## Zr4O5N2 in I4cm, No. 108
r2SCAN results
formation energy: -3.1 eV per atom

## AgPt2S4 in Fd-3m, No. 227
r2SCAN results
field gradient Vzz (Ag): 0.00 ×10²¹ V/m²
field gradient Vzz (S): -3.26 ×10²¹ V/m²
field gradient's asymmetry (S): 0.00
quadrupole coupling size (S): 5.48 MHz
highest NQR line (S): 2.74 MHz

## Ca2IrGaO6 in C2/m, No. 12, Ge_Ga center, 1 in 4
MS0 results
remark: doubtful: it includes the strain energy of another functional's geometry
substitution energy: 0.1 eV

## V4Cr3Fe2 in P-3m1, No. 164
r2SCAN results
calculated band gap: 0.0 eV

## Au2O3 in Fdd2, No. 43, C_O center, site 16b at 0.02 0.33 0.13
r²SCAN with HSE06 band edges results
remark: further charges may be stable
transition level above valence band (0/-1): 2.07 eV
transition level below conduction band (0/-1): 0.44 eV

## MgAgScSe3 in Cm, No. 8
LDA results
mean electron effective mass: 0.31 electron masses

## Y2FePt4Ge3 in P-4m2, No. 115
r2SCAN results
plasma frequency: 3.46 eV
rms Fermi velocity: 4.69 ×10⁵ m/s
resistivity times mean free path: 20.0 ×10⁻¹⁶ Ω m²
lowest plasma frequency: 0.86 eV
highest plasma frequency: 4.20 eV
resistivity times mean free path along best axis: 13.6 ×10⁻¹⁶ Ω m²

## Mg4B6O13 in I-43m, No. 217
r2SCAN results
remark: signs depend on the cell's orientation
piezoelectric strain coefficient (d14): 1.3 pC/N